First-principles data

Sb4Se3 (R-3m) was studied in r2SCAN+rVV10, where its average volume of antimony atoms by Bader partitioning equals 27.6 Å^3 and its average volume of selenium atoms by Bader partitioning equals 29.5 Å^3.

CrI2Cl (C2/m) was studied in r2SCAN+U+rVV10, where its first-neighbor distance r(Cr–Cl) equals 2.38 Å and its first-neighbor distance r(Cr–I) equals 2.72 Å.